DFT results

Sn₂Ag₂SiGeSe₈ in No. 5 by CHGNet 0.3.0 (machine-learned potential) (remark: doubtful: it relaxed to a cell whose proportions differ from the given one's by over 8%) -> volume of the unit cell 796.1 Å³, number of formula units Z 2, volume per atom 28.43 Å³
SnCa₈Ba₇O₁₆ in No. 6 by r2SCAN0 -> unit cell volume (32 atoms) 561.0 Å³
ZrTi4Co in P4/mmm by r²SCAN -> unit-cell volume 101.1 Å³, number of formula units Z 1
NiAl2 in Immm by r²SCAN -> unit-cell volume (Z = 2) 78.26 Å³, volume per atom 13.04 Å³
Ba₂P₂TeO₉ in No. 2 by r²SCAN -> volume of the conventional unit cell (28 atoms) 430.9 Å³
La2PI2 in P-3m1 by r2SCAN+rVV10 -> cell volume V (Z = 1) 176.5 Å³
CuPd₂ in No. 139 by PET-OMat-S (machine-learned potential) -> cell volume 85.07 Å³, number of atoms in the cell 6
Ta2FeIr9 in P4/mmm by r²SCAN -> unit-cell volume (12 atoms) 174.1 Å³
BaS2 in Cmcm by PBE+D3(BJ) -> unit cell volume 370.8 Å³, number of formula units Z 4
TaHfGe₂Si₂ in No. 5 by GGA-PBE -> unit-cell volume (Z = 2) 195.5 Å³
BeAg₂SiTe₄ in No. 82 by HSEsol -> unit cell volume (Z = 2) 434.4 Å³
LiPO₂H₂ in No. 12 by PBE+D3(BJ) -> volume of the conventional unit cell (Z = 4) 288.0 Å³
Fe₂LaSi in No. 194 by optPBE-vdW -> unit-cell volume (Z = 2) 149.2 Å³
Ti₈C₂N₃ in No. 12 by PET-OMAD-S (machine-learned potential) -> unit-cell volume (26 atoms) 300.8 Å³
Ruddlesden–Popper Ti₃Sr₄O₁₀ by r²SCAN -> conventional cell volume 429.1 Å³, number of atoms in the cell 34
IrTiZr₂Hf₄Si₈ in No. 6 by r²SCAN -> volume of the conventional unit cell 262.7 Å³, number of atoms in the cell 16